Computed values

compound & space group & theory & result \\
\hline
ErNiSb2 & P4/nmm & DFT (r2SCAN) & cell volume (8 atoms) 173.6 Å³ \\
CuMo$_{2}$SbO$_{8}$ & C2/c & DFT (r2SCAN) & unit-cell volume (48 atoms) 585.1 Å³; volume per atom 12.19 Å³ \\
CSi$_{3}$ & P-4m2 & DFT (PBE) & unit cell volume 59.48 Å³; number of atoms in the cell 4 \\
BaPd2SnSb & P21/m & DFT (r2SCAN) & unit-cell volume (Z = 2) 243.8 Å³ \\